Simulation summary

With r2SCAN, we obtain for monoclinic LiAcMgSe3 (P21/m, No. 11) an electric field gradient V_zz at Li of 0.021 ×10²¹ V/m², an asymmetry parameter η of the Li EFG tensor of 0.35, an unsigned quadrupole coupling constant (QCC) of Li of 0.020 MHz, a Li NQR frequency ν_NQR (highest line) of 0.010 MHz, an electric field gradient V_zz at Mg of -0.61 ×10²¹ V/m² and an asymmetry parameter η of the Mg EFG tensor of 0.51.

Calculations on tetragonal Sr3PbF8 (I4/mmm, No. 139) with r2SCAN yield an electric field gradient V_zz at Pb of 0.058 ×10²¹ V/m², an asymmetry parameter η of the Pb EFG tensor of 0.00, an electric field gradient V_zz at F of 1.22 ×10²¹ V/m² and an asymmetry parameter η of the F EFG tensor of 0.04.

With r2SCAN+U, we obtain for orthorhombic FrNiVF6 (Imma, No. 74) an electric field gradient V_zz at V of -8.47 ×10²¹ V/m², an asymmetry parameter η of the V EFG tensor of 0.12, an unsigned quadrupole coupling constant (QCC) of V of 10.7 MHz and a V NQR frequency ν_NQR (highest line) of 2.28 MHz.

With r2SCAN, we obtain for orthorhombic Ti6Mn5Si (Pmmn, No. 59) an electric field gradient V_zz at Si of 0.61 ×10²¹ V/m² and an asymmetry parameter η of the Si EFG tensor of 0.80.

Calculations on trigonal NaTlSrCl6 (P-31c, No. 163) with r2SCAN+rVV10 yield an electric field gradient V_zz at Na of 0.128 ×10²¹ V/m², an asymmetry parameter η of the Na EFG tensor of 0.00, an unsigned quadrupole coupling constant (QCC) of Na of 0.322 MHz, a Na NQR frequency ν_NQR (highest line) of 0.161 MHz, an electric field gradient V_zz at Tl of 0.95 ×10²¹ V/m² and an asymmetry parameter η of the Tl EFG tensor of 0.00.

Calculations on rhombohedral Li3Sc3ZrS8 (R-3m, No. 166) with r2SCAN yield an electric field gradient V_zz at Li of 0.015 ×10²¹ V/m², an asymmetry parameter η of the Li EFG tensor of 0.70, an unsigned quadrupole coupling constant (QCC) of Li of 0.014 MHz, a Li NQR frequency ν_NQR (highest line) of 0.008 MHz, an electric field gradient V_zz at Sc of 0.063 ×10²¹ V/m² and an asymmetry parameter η of the Sc EFG tensor of 0.72.

Calculations on tetragonal YTiP (P4/nmm, No. 129) with r2SCAN yield an electric field gradient V_zz at P of 1.19 ×10²¹ V/m² and an asymmetry parameter η of the P EFG tensor of 0.00.

Calculations on orthorhombic Nb3RuPt2 (Pmma, No. 51) with r2SCAN yield an electric field gradient V_zz at Ru of -6.50 ×10²¹ V/m², an asymmetry parameter η of the Ru EFG tensor of 0.25, an unsigned quadrupole coupling constant (QCC) of Ru of 72.3 MHz and a Ru NQR frequency ν_NQR (highest line) of 21.4 MHz.

With r2SCAN, we obtain for tetragonal RhPdGaAl (P4mm, No. 99) an electric field gradient V_zz at Ga of -2.70 ×10²¹ V/m², an asymmetry parameter η of the Ga EFG tensor of 0.00, an unsigned quadrupole coupling constant (QCC) of Ga of 11.2 MHz, a Ga NQR frequency ν_NQR (highest line) of 5.59 MHz, an electric field gradient V_zz at Al of -0.04 ×10²¹ V/m² and an asymmetry parameter η of the Al EFG tensor of 0.00.

With r2SCAN+rVV10, we obtain for monoclinic LiTlSrBr4 (P21/m, No. 11) an electric field gradient V_zz at Sr of 4.15 ×10²¹ V/m², an asymmetry parameter η of the Sr EFG tensor of 0.61, an unsigned quadrupole coupling constant (QCC) of Sr of 30.6 MHz and a Sr NQR frequency ν_NQR (highest line) of 4.94 MHz.

With r2SCAN, we obtain for tetragonal Na2LaYF8 (I-4m2, No. 119) an electric field gradient V_zz at La of -3.47 ×10²¹ V/m², an asymmetry parameter η of the La EFG tensor of 0.00, an unsigned quadrupole coupling constant (QCC) of La of 17.3 MHz, a La NQR frequency ν_NQR (highest line) of 3.71 MHz, an electric field gradient V_zz at Y of -0.27 ×10²¹ V/m² and an asymmetry parameter η of the Y EFG tensor of 0.00.

With r2SCAN, we obtain for SrAu2Si2 (P4/nmm) an electric field gradient V_zz at Sr of 1.82 ×10²¹ V/m², an asymmetry parameter η of the Sr EFG tensor of 0.00, an unsigned quadrupole coupling constant (QCC) of Sr of 13.4 MHz and a Sr NQR frequency ν_NQR (highest line) of 2.24 MHz.

Calculations on hexagonal Sc4InC2Bi (P-6m2, No. 187) with r2SCAN yield an electric field gradient V_zz at Bi of -79.8 ×10²¹ V/m², an asymmetry parameter η of the Bi EFG tensor of 0.00, an unsigned quadrupole coupling constant (QCC) of Bi of 814 MHz and a Bi NQR frequency ν_NQR (highest line) of 136 MHz.

With r2SCAN, we obtain for tetragonal ScHfRuZn (P4mm, No. 99) an electric field gradient V_zz at Sc of -1.05 ×10²¹ V/m², an asymmetry parameter η of the Sc EFG tensor of 0.00, an unsigned quadrupole coupling constant (QCC) of Sc of 5.58 MHz, a Sc NQR frequency ν_NQR (highest line) of 1.20 MHz, an electric field gradient V_zz at Hf of 2.78 ×10²¹ V/m² and an asymmetry parameter η of the Hf EFG tensor of 0.00.

With r2SCAN, we obtain for tetragonal MgCoRh2N (P4/mmm, No. 123) an electric field gradient V_zz at Mg of -0.61 ×10²¹ V/m², an asymmetry parameter η of the Mg EFG tensor of 0.23, an unsigned quadrupole coupling constant (QCC) of Mg of 2.92 MHz, a Mg NQR frequency ν_NQR (highest line) of 0.867 MHz, an electric field gradient V_zz at Co of 3.97 ×10²¹ V/m² and an asymmetry parameter η of the Co EFG tensor of 0.41.

With r2SCAN, we obtain for orthorhombic V3Ni2Rh3 (Pmmm, No. 47) an electric field gradient V_zz at Ni of 0.65 ×10²¹ V/m², an asymmetry parameter η of the Ni EFG tensor of 0.76, an unsigned quadrupole coupling constant (QCC) of Ni of 2.54 MHz and a Ni NQR frequency ν_NQR (highest line) of 1.39 MHz.

Calculations on orthorhombic YInSi (Cmcm, No. 63) with r2SCAN yield an electric field gradient V_zz at Y of 2.07 ×10²¹ V/m², an asymmetry parameter η of the Y EFG tensor of 0.61, an electric field gradient V_zz at In of 6.70 ×10²¹ V/m², an asymmetry parameter η of the In EFG tensor of 0.90, an unsigned quadrupole coupling constant (QCC) of In of 125 MHz and an In NQR frequency ν_NQR (highest line) of 19.4 MHz.

Calculations on Tl2NpBr2Cl4 (C2/m) with r2SCAN+U yield an electric field gradient V_zz at Tl of -3.68 ×10²¹ V/m², an asymmetry parameter η of the Tl EFG tensor of 0.84, an electric field gradient V_zz at Br of 7.12 ×10²¹ V/m², an asymmetry parameter η of the Br EFG tensor of 0.08, an unsigned quadrupole coupling constant (QCC) of Br of 53.2 MHz and a Br NQR frequency ν_NQR (highest line) of 26.6 MHz.

Calculations on monoclinic AuGaTe4 (C2/m, No. 12) with r2SCAN+rVV10 yield an electric field gradient V_zz at Ga of 2.13 ×10²¹ V/m², an asymmetry parameter η of the Ga EFG tensor of 0.04, an unsigned quadrupole coupling constant (QCC) of Ga of 8.82 MHz and a Ga NQR frequency ν_NQR (highest line) of 4.41 MHz.

Calculations on monoclinic Sc2Ru3Ga5 (C2/c, No. 15) with r2SCAN yield an electric field gradient V_zz at Sc of 3.26 ×10²¹ V/m², an asymmetry parameter η of the Sc EFG tensor of 0.64, an unsigned quadrupole coupling constant (QCC) of Sc of 17.4 MHz and a Sc NQR frequency ν_NQR (highest line) of 3.56 MHz.

Calculations on orthorhombic Ni2Ge (Pmmn, No. 59) with r2SCAN yield an electric field gradient V_zz at Ge of 12.5 ×10²¹ V/m², an asymmetry parameter η of the Ge EFG tensor of 0.27, an unsigned quadrupole coupling constant (QCC) of Ge of 59.2 MHz and a Ge NQR frequency ν_NQR (highest line) of 9.81 MHz.

Calculations on rhombohedral K2ZrNb6Cl18 (R-3, No. 148) with r2SCAN yield an electric field gradient V_zz at Nb of -6.52 ×10²¹ V/m², an asymmetry parameter η of the Nb EFG tensor of 0.40, an unsigned quadrupole coupling constant (QCC) of Nb of 50.5 MHz and a Nb NQR frequency ν_NQR (highest line) of 8.30 MHz.

Calculations on orthorhombic AgB3O5 (Pna21, No. 33) with r2SCAN yield an electric field gradient V_zz at Ag of 7.86 ×10²¹ V/m² and an asymmetry parameter η of the Ag EFG tensor of 0.80.

Calculations on monoclinic Na2MnHf2Te6 (C2/m, No. 12) with r2SCAN+rVV10 yield an electric field gradient V_zz at Na of 0.127 ×10²¹ V/m², an asymmetry parameter η of the Na EFG tensor of 0.75, an unsigned quadrupole coupling constant (QCC) of Na of 0.320 MHz, a Na NQR frequency ν_NQR (highest line) of 0.174 MHz, an electric field gradient V_zz at Mn of -0.85 ×10²¹ V/m² and an asymmetry parameter η of the Mn EFG tensor of 0.53.